Computed values

We ran r2SCANh on monoclinic Ag2MgSiS4 [Pc] and found that its cell volume is 347.4 Å³ and its number of formula units Z is 2. When cubic barium metaplumbate [Pm-3m] is calculated with SevenNet-l3i5 (machine-learned potential), the cell volume is 82.74 Å³, the number of formula units Z is 1 and the volume per atom is 16.55 Å³. We ran r2SCAN on tetragonal chromium tantalate (CrTaO4) [I41md] and found that its cell volume (Z = 4) is 260.6 Å³. We ran r2SCAN+D3(BJ)-ATM on Y2ScAlO6 [C2/m] and found that its cell volume (Z = 2) is 224.0 Å³. We ran SevenNet-0+D3(BJ) (machine-learned potential) on trigonal WMoS2Te2 [P3m1] and found that its cell volume (6 atoms) is 121.1 Å³. We ran r2SCANh on tetragonal LiHg2TlTe4 [I-42m] and found that its cell volume is 552.7 Å³, its number of atoms in the cell is 16 and its volume per atom is 34.55 Å³. We ran PBEsol on rhombohedral LaAsO3 [R3m] and found that its cell volume (hexagonal axes, Z = 3) is 302.0 Å³ and its volume per atom is 20.13 Å³. When Ni3AuInBi [P-6m2] is calculated with HSE06, the cell volume (Z = 1) is 98.26 Å³. We ran HSE06 on Li6Nb2O7 [P-1] and found that its cell volume (15 atoms) is 146.4 Å³. We ran r2SCAN on monoclinic BaHfSb2O8 [C2/m] and found that its cell volume is 410.6 Å³ and its number of atoms in the cell is 24. We ran PBE on orthorhombic TaNb3C4 [Pmmm] and found that its cell volume is 89.55 Å³, its number of formula units Z is 1 and its volume per atom is 11.19 Å³. We ran r2SCAN on tetragonal Hg3SeTe2 [I-4m2] and found that its cell volume is 401.8 Å³ and its number of atoms in the cell is 12. We ran PBEsol on orthorhombic tantalum carbide (TaC) [Cmcm] and found that its cell volume is 95.65 Å³ and its number of atoms in the cell is 8. When trigonal Pt2RhSe6 [P-31m] is calculated with r2SCAN, the cell volume (9 atoms) is 187.1 Å³. When tetragonal Ru3Ta4O14 [P42/mnm] is calculated with r2SCAN, the cell volume (42 atoms) is 475.9 Å³ and the volume per atom is 11.33 Å³. When monoclinic RbPu2F8 [C2/m] is calculated with r2SCAN, the cell volume is 343.9 Å³ and the number of atoms in the cell is 22.